Within r2SCAN+rVV10, P6/mmm MgB2(10-10) on P4/mbm Nb3Si2(110) is found to have an ideal work of separation (W_sep) of 4.75 J m-2, a shortest interatomic distance across the interface of 2.10 Å and a work function of MgB2 minus that of Nb3Si2 of 0.18 eV. HfMn2C2 (space group R-3m) was studied in r²SCAN, where its ρ equals 9.19 g cm⁻³, its E_compound − E_competing phases equals 158 meV per atom, its cohesive energy per atom equals 5.93 eV/atom and its electronic DOS g(E_F) equals 0.28 per eV per atom. Within r2SCAN+D3(BJ), an isolated sheet of HfTaSe2Te2 (space group C2/m) (layer count 1) is found to have an energy of cleavage of 0.40 J m-2. Ba8IrAg2 (space group C2/m) was studied in r2SCAN+rVV10, where its magnetisation μ_0M equals 0.018 T and its spin polarisation at the Fermi level equals 1 %. Within r²SCAN, TaCoB4 (space group P6/mmm) is found to have a B–B nearest-neighbor distance of 1.77 Å, a nearest-neighbour Co–B distance of 2.23 Å and a nearest-neighbour Ta–B distance of 2.41 Å. the In0.4375Al0.1875Ga0.375As–In0.5Al0.5As0.9375Sb0.0625 heterointerface, pseudomorphic on InP(001) was studied in HSE06 with spin–orbit coupling, where its conduction band offset of In0.5Al0.5As0.9375Sb0.0625 with respect to In0.4375Al0.1875Ga0.375As equals 0.277 eV, its valence band offset of In0.4375Al0.1875Ga0.375As with respect to In0.5Al0.5As0.9375Sb0.0625 equals 0.072 eV, its computed bandgap of In0.4375Al0.1875Ga0.375As equals 0.918 eV and its computed bandgap of In0.5Al0.5As0.9375Sb0.0625 equals 1.267 eV. Mg2GaSbN4 (001) (space group Pmn2_1) (half a layer of N termination above Mg2GaSb) was studied in r²SCAN, where its average surface energy equals 1.60 J m-2 and its mean surface stress (f_xx + f_yy)/2 (tension positive) equals -0.5 N/m. Within HSE, Ba5Ir2O10 (110) (space group C222_1) (half a layer of Ba4O2 termination above O, from the bulk band edges) is found to have a surface EA of 2.92 eV.